rev-vdW-DF2 gives 2H-WS2 (-0.75% biaxial strain parallel to (0001)) a strain energy per atom of 2.139 meV/atom and a half-trace of the in-plane stress tensor (compression negative) of -2.252 GPa.
r2SCAN gives a neutral yttrium-on-calcium antisite defect in hexagonal CaYNi2As2 (calcium yttrium nickel arsenide) (space group P63/mmc) (periodic cell with 36 atoms) a mean density of states in a window of roughly ±0.4 eV centred on EF of 0.476 states/eV per atom.